{"formula": "InSnO3", "sg": "P-31m", "xc": "DFT-r2SCAN", "atomic volume [Å^3/atom]": 17.1}
{"formula": "In2Al3Sb5", "sg": "C2221", "xc": "r2SCAN+rVV10", "atomic volume [Å^3/atom]": 31.2}
{"formula": "TiCoPdAl", "sg": "F-43m", "xc": "DFT-r2SCAN", "atomic volume [Å^3/atom]": 13.9}
{"formula": "Lu5Se4P", "sg": "I4/mmm", "xc": "DFT-r2SCAN", "atomic volume [Å^3/atom]": 21.9}